Task: estimate the r2SCAN with spin-orbit coupling in second variation result for Fe₄TaP₂ [P4₂/mnm].
Answer: orbital moment of the most magnetic atom in r2SCAN 0.052 μB